Calculated properties

We ran MACE-MPA-0 (machine-learned potential) on BaSr3Te4 in P4/mmm and found that its cell volume V is 316.7 Å³ and its number of formula units Z is 1.
When Lu₇Cr₅O₁₈ in P2₁/c, No. 14 is calculated with r2SCAN+U, the cell volume V (60 atoms) is 663.0 Å³.
We ran PBE+D3(BJ) on LuNbP₂I₂ in Pm, No. 6 and found that its cell volume V (6 atoms) is 158.1 Å³ and its volume per atom is 26.35 Å³.
We ran MACE-MPA-0 (machine-learned potential) on B₃As₂Sb in Imm2, No. 44 and found that its cell volume V is 182.8 Å³ and its number of atoms in the cell is 12.